ordered Mg0.25Hg0.25Cd0.5Se (I-42m, #121) / r2SCAN+rVV10 / bulk modulus B0 53 GPa
CrVNb2 (C2, #5) / DFT (PBEsol) / bulk modulus B0 200 GPa
Lu2Al2S2F7 (I4/mmm) / r2SCAN meta-GGA / bulk modulus B0 104 GPa
Mg2NiCu3 (R-3m) / r2SCAN meta-GGA / bulk modulus B0 112 GPa
Co2Pd3Ru (P3m1, #156) / PET-OMat-S (machine-learned potential) / bulk modulus B0 191 GPa
ordered ZnSe0.5S0.25Te0.25 (Pm, #6) / BEEF-vdW (remark: doubtful: it relaxed to a cell whose proportions differ from the given one's by over 8%) / bulk modulus B0 13 GPa
BiCa4Te2Br (I4/mmm, #139) / PET-OMat-S (machine-learned potential) / bulk modulus B0 32 GPa
InNiY (P-62m, #189) / r2SCAN meta-GGA / bulk modulus B0 93 GPa
Mo2PuNaO8 (I-4, #82) / r2SCAN meta-GGA / bulk modulus B0 74 GPa
BiPt2Ho5 (I4/mcm, #140) / r2SCAN+rVV10 / bulk modulus B0 75 GPa
Ni2BaSi (R-3m, #166) / MACE-MPA-0 (machine-learned potential) / bulk modulus B0 70 GPa
fcc metallic rhodium / DFT-LDA / bulk modulus B0 319 GPa; vs measured: bulk modulus = 282 GPa (298 K)
Ag3B5O9 (P212121, #19) / r2SCAN meta-GGA / bulk modulus B0 81 GPa
YTiSb (P4/nmm) / r2SCAN meta-GGA / bulk modulus B0 88 GPa
MgV2O6 (C2/c) / r2SCAN meta-GGA / bulk modulus B0 60 GPa
W2BaP2Se2 (Pmm2, #25) / r2SCAN+rVV10 / bulk modulus B0 78 GPa